DFT results

| Compound | Symmetry | System | Theory | Remark | Result |
|---|---|---|---|---|---|
| CaAgCuF6 | P-1 | - | r²SCAN+U | - | volume 13.8 Å^3/atom |
| Eu3CdO (europium cadmium oxide) | Pm-3m, #221 | - | r²SCAN+rVV10 | - | μ_0M_s 2.09 T; spin polarization at the Fermi level 53 % |
| W2MoSe2S4 | P-6m2, #187 | point defect Mn_W, under the most favorable growth conditions for the defect | r²SCAN+rVV10 with HSE06 band edges | - | defect formation energy with EF halfway between the VBM and CBM 1.90 eV |
| cubic Sc2O3 | - | F_O–N_O complex | DFT (r2SCAN) | the host may rearrange around F_O–N_O(+5) | metastable (+4/+5) transition level above the valence band 0.12 eV |
| CrRh3Zn2 | P4/mmm | - | DFT (r2SCAN) | - | shear modulus 79.9 GPa; modulus of elasticity 212 GPa; Poisson's ratio (μ) 0.32; density 10.2 g cm⁻³; bulk modulus under hydrostatic loading 199 GPa; universal anisotropic index 1.6 |
| orthorhombic TiSi (210)/orthorhombic Si2N2O (110) | - | - | r²SCAN+rVV10 | - | shortest nearest-neighbor distance across the interface 1.98 Å; interfacial dipole energy -0.461 eV |
| Zn2SnF6 | P-31m | - | DFT (r2SCAN) | has imaginary modes; without LO-TO splitting | maximum zone-center phonon frequency (no LO-TO splitting) 436 1/cm |
| LiFePb2O6 (lithium iron lead oxide) | C2/c, #15 | (001) surface plane, 8.5 Å thin film | DFT (r2SCAN) | not the ground state | net spin moment 0.37 Bohr magnetons per atom |
| CoFeSe2 (cobalt iron selenide) | P-4m2, #115 | - | r²SCAN+rVV10 | - | energy above the convex hull 36 meV/atom; cohesive energy 4.15 eV atom⁻¹; density 5.59 g cm⁻³ |
| Rb2CrI2Cl2 | Cmce, #64 | - | hybrid DFT (HSE06) | - | magnitude of the largest Cr magnetic moment within atomic spheres 3.49 Bohr magnetons |
| ScSn3 intermetallic | Cmcm, #63 | - | DFT (r2SCAN) | - | average net Bader charge per Sc atom 1.43 e; average net Bader charge per Sn atom -0.48 e |
| Cs3CuCl5 | Ibam | - | r²SCAN+rVV10 | - | B/G 1.85; longitudinal wave velocity 2.71 km/s; transverse wave speed cT 1.52 km/s; Debye-averaged speed of sound 1.69 km/s; T_Debye 156 K; amorphous limit of the lattice thermal conductivity 0.31 W m-1 K-1 |
| Sc4Si7 (scandium silicide) | Fmm2, #42 | - | r²SCAN, from the optical spectrum | - | free-carrier plasma energy 2.93 eV |
| Ca5TaN5 (calcium tantalum nitride) | Pbcm, #57 | - | DFT (r2SCAN) | - | shear modulus 47 GPa; modulus of elasticity 120 GPa |
| a-GeS | - | - | r²SCAN+rVV10 | a learned potential made the glass | density 3.68 g cm⁻³ |
| Sr2Pt9Al16 | Immm | - | DFT (r2SCAN) | - | bandwidth of hyperbolic dispersion 0.00 eV; average imaginary part of the interband relative permittivity (800–2500 nm) 37 |